{"compound": "silver thallium tin chloride AgTlSnCl₆", "space_group": "P312", "method": "SevenNet-l3i5 (machine-learned potential)", "cell volume V [Å³]": 285.6, "number of atoms in the cell": 9, "volume per atom [Å³]": 31.73}
{"compound": "NaAlSiS4", "space_group": "I-4", "method": "rSCAN", "conventional cell volume (14 atoms) [Å³]": 327.3}
{"compound": "barium gold antimonide Ba₁₃Au₁₄Sb₁₄", "space_group": "P3̄", "method": "r2SCAN", "volume of the conventional unit cell [Å³]": 1310, "number of atoms in the cell": 41}
{"compound": "Ni-Cu-Al compound NiCuAl₂", "space_group": "P4/mmm", "method": "BEEF-vdW", "volume of the conventional unit cell [Å³]": 51.01, "number of formula units Z": 1}
{"compound": "cadmium zinc selenide Cd₇ZnSe₈", "space_group": "P3m1", "method": "PBEsol", "unit cell volume [Å³]": 439.9, "number of formula units Z": 1}
{"compound": "titanium silicide Ti₅Si₄", "space_group": "P4₁2₁2", "method": "r2SCAN", "volume of the conventional unit cell (Z = 4) [Å³]": 543.2}
{"compound": "lead zinc cobalt fluoride PbZnCoF₆", "space_group": "P3̄1c", "method": "r²SCAN+U", "cell volume V (Z = 2) [Å³]": 261.4}
{"compound": "rubidium plutonium oxide RbPuO₃", "space_group": "Pm3̄m", "method": "r²SCAN+U", "cell volume V (Z = 1) [Å³]": 79.30}
{"compound": "silver mercury tin selenide Ag₄Hg₃Sn₂Se₉", "space_group": "P1", "method": "r²SCAN+rVV10", "unit cell volume (Z = 1) [Å³]": 484.7, "volume per atom [Å³]": 26.93}
{"compound": "GaAl3As4", "space_group": "Pmm2", "method": "GFN1-xTB (tight binding)", "cell volume (8 atoms) [Å³]": 177.9}
{"compound": "Cd4TeSe3", "space_group": "Pm-3m", "method": "AM05", "unit-cell volume [Å³]": 188.8, "number of formula units Z": 1}
{"compound": "Ge₃Sb₄Se₉S₃", "space_group": "R3c", "method": "r2SCAN", "cell volume (hexagonal axes, Z = 6) [Å³]": 3065}
{"compound": "Mn-Cu-Ag-In compound Mn₂CuAgIn₈", "space_group": "P422", "method": "PBE", "unit cell volume [Å³]": 255.5, "number of formula units Z": 1}
{"compound": "ordered CoPSe₀.₅S₀.₅", "space_group": "P2₁", "method": "LDA+U", "cell volume (12 atoms) [Å³]": 157.7}
{"compound": "cesium magnesium tin chloride Cs₂MgSnCl₆", "space_group": "Fm3̄m", "method": "r2SCAN", "unit cell volume (Z = 4) [Å³]": 1204, "volume per atom [Å³]": 30.10}
{"compound": "barium magnesium copper arsenide Ba₃Mg₂Cu₂As₄", "space_group": "P3̄m1", "method": "PET-OMAD-S (machine-learned potential)", "unit-cell volume (11 atoms) [Å³]": 277.7}
{"compound": "ZrFe4Au", "space_group": "F-43m", "method": "HISS", "unit cell volume (24 atoms) [Å³]": 357.9}
{"compound": "Sb₃Al₂N₅", "space_group": "I4̄m2", "method": "PBEsol", "unit-cell volume [Å³]": 292.0, "number of formula units Z": 2}
{"compound": "titanium niobium selenide TiNbSe₃", "space_group": "P6₃22", "method": "vdW-DF3-opt2", "cell volume [Å³]": 396.4, "number of formula units Z": 4, "volume per atom [Å³]": 19.82}
{"compound": "Nb-V-Al compound Nb₂V₃Al", "space_group": "R3̄m", "method": "HSE06", "cell volume V (hexagonal axes) [Å³]": 270.2, "number of atoms in the cell": 18}
{"compound": "SnSi₄C₃Ge₂", "space_group": "I4̄m2", "method": "MACE-MPA-0 (machine-learned potential)", "remark": "doubtful: it relaxed to a cell whose proportions differ from the given one's by over 8%", "volume of the conventional unit cell [Å³]": 308.4, "number of formula units Z": 2}
{"compound": "ordered Hf₀.₆Zr₀.₄N", "space_group": "R3̄m", "method": "PBEsol", "unit cell volume (hexagonal axes) [Å³]": 345.7, "number of atoms in the cell": 30}
{"compound": "C40 VSi₂", "method": "r2SCAN", "volume of the unit cell [Å³]": 112.4, "number of formula units Z": 3}
{"compound": "KClO₄", "space_group": "Pnma", "method": "PBE0", "cell volume V [Å³]": 379.9, "number of atoms in the cell": 24}
{"compound": "PbRbSbBr₄Cl₂", "space_group": "C2", "method": "LDA", "remark": "doubtful: it relaxed to a cell whose proportions differ from the given one's by over 8%", "conventional cell volume [Å³]": 628.5, "number of formula units Z": 2, "volume per atom [Å³]": 34.92}
{"compound": "iron cobalt silicide Fe₅Co₆Si", "space_group": "Immm", "method": "r2SCAN", "cell volume V (24 atoms) [Å³]": 271.0}
{"compound": "Sr₂CN₂Cl₂", "space_group": "P3̄m1", "method": "HSE06", "cell volume [Å³]": 171.8, "number of atoms in the cell": 7, "volume per atom [Å³]": 24.54}
{"compound": "VS2", "space_group": "P63/mmc", "method": "rev-vdW-DF2", "unit cell volume (Z = 4) [Å³]": 197.6, "volume per atom [Å³]": 16.47}
{"compound": "lead palladium titanium oxide PbPd₂TiO₅", "space_group": "Pmma", "method": "r2SCAN", "unit cell volume [Å³]": 231.3, "number of atoms in the cell": 18}
{"compound": "In-Bi compound InBi", "space_group": "Pm3̄m", "method": "PBEsol", "unit-cell volume (Z = 1) [Å³]": 55.95}
{"compound": "tin telluride SnTe₂", "space_group": "P3̄m1", "method": "rev-vdW-DF2", "volume of the conventional unit cell (3 atoms) [Å³]": 97.97, "volume per atom [Å³]": 32.66}
{"compound": "barium magnesium bismuth fluoride BaMgBiF", "space_group": "P4/nmm", "method": "AM05", "cell volume (Z = 2) [Å³]": 210.8}